First-principles data

Formula & Symmetry & System & Method & Remark & Result \\
\hline
Y2TiPt3Ge4 & No. 115 & - & r2SCAN & - & elastic constant (C11) 174 GPa; elastic constant (C12) 107 GPa; elastic constant (C13) 121 GPa; elastic constant (C33) 194 GPa; elastic constant (C44) 33.3 GPa; elastic constant (C66) 47.1 GPa \\
Ni5Ag4 & No. 139 & at the lattice parameters of Pd5Ag4 & LAK & - & net magnetic moment 0.41 μB per atom \\
orthorhombic SiSe2(110) on top of monoclinic In2Si2O7(110) & - & - & r2SCAN+rVV10 with HSE06 band edges & - & valence offset (film less substrate) 1.67 eV; conduction offset (film less substrate) -0.45 eV \\
Sc4PdPt5 & No. 12 & - & r2SCAN & - & reflectance (450 nm) 48 %; reflectance (550 nm) 53 %; reflectance (633 nm) 52 %; reflectance (650 nm) 52 % \\
LaAgIn5 & No. 123 & biaxially strained by -0.75% in the (001) plane & r2SCAN & - & density of states within about 0.2 eV of the Fermi level 0.408 states/eV per atom; energy relative to the unstrained cell 0.446 meV/atom; mean in-plane stress, positive in tension -0.468 GPa \\
melt-quenched amorphous Al–B–Si–O–N (21.5 at.% Al, 10.2 at.% B, 7.4 at.% Si, 57.8 at.% O and 3 at.% N) & - & - & r2SCAN+rVV10 & a learned potential made the glass & electronic dielectric constant 2.59; static dielectric constant 6.60 \\
rhombohedral Sb2Te3 & R-3m & Cr substituting for Sb, 1 in 14 & r2SCAN+D3(BJ) & - & substitution energy -0.65 eV \\
Li5SbS & No. 123 & - & r2SCAN & - & formation energy -1.01 eV per atom \\
amorphous Si68Al18Ca14 oxynitride with 25% N & - & - & r2SCAN with HSE06's shift & a learned potential made the glass & calculated Tauc gap 5.847 eV; refractive index at 633 nm 1.689 \\
MoIr3 & P63/mmc & - & PET-OMat-S (machine-learned potential) & - & formation energy -0.36 eV per atom \\
Cd2Zn3S2Te3 & No. 160 & biaxially strained by +1.6% in the (0001) plane & PET-OMat-S+D3(BJ) (machine-learned potential) & - & energy relative to the unstrained cell 4.047 meV/atom; mean in-plane stress, positive in tension 1.452 GPa \\
Ga2TeSe4 & No. 87 & uniaxial ε_[001] = +2%, ε_⊥ = 0 & PBEsol & - & hole mass (harmonic mean over directions) 1.067 m_e; energy relative to the unstrained cell 2.275 meV/atom; uniaxial stress, positive in tension 1.642 GPa \\
ZnInGaTe2Se2 & No. 5 & - & r2SCAN and r2SCAN+rVV10 & signs depend on the cell's orientation & Pockels coefficient (r12) 5.17 pm/V; Pockels coefficient (r61) 4.84 pm/V; Pockels coefficient (r43) -4.36 pm/V; Pockels coefficient (r32) -3.16 pm/V; Pockels coefficient (r22) 0.87 pm/V; Pockels coefficient (r41) -0.12 pm/V \\
La5Sn2As & No. 140 & - & r2SCAN & - & elastic constant (C11) 89.2 GPa; elastic constant (C12) 26.9 GPa; elastic constant (C13) 33.2 GPa; elastic constant (C33) 50.7 GPa; elastic constant (C44) 18.5 GPa; elastic constant (C66) 25.4 GPa \\
PtIr5S8 & No. 216 & - & r2SCAN & - & elastic constant (C11) 150 GPa; elastic constant (C12) 168 GPa; elastic constant (C44) 32.6 GPa \\
Zn2Ni3O8 & No. 186 & absolute temperature 600 K & r2SCAN+U & - & cubic forces at classical thermal displacements percent of harmonic 19; four phonon percent of heat carrying phonons scattering 8; tunnelling percent of conductivity 8 \\